DFT results

YRhGaAl<sub>4</sub> (space group No. 123); r2SCAN; convex hull distance ΔE<sub>hull</sub>: 43 meV per atom; E<sub>coh</sub>: 4.50 eV atom⁻¹; density of states at the Fermi level: 0.25 per eV per atom; bare electronic specific heat coefficient γ: 4.06 mJ/(mol K²); crystallographic density D<sub>x</sub>: 4.90 g cm⁻³
La<sub>7</sub>PtBr<sub>12</sub> (space group No. 148); r²SCAN+rVV10; convex hull distance ΔE<sub>hull</sub>: 44 meV per atom; E<sub>coh</sub>: 4.64 eV atom⁻¹; density of states at the Fermi level: 0.24 per eV per atom; bare electronic specific heat coefficient γ: 11.2 mJ/(mol K²); crystallographic density D<sub>x</sub>: 5.06 g cm⁻³; ΔE<sub>f</sub> with SOC: -1.967 eV atom⁻¹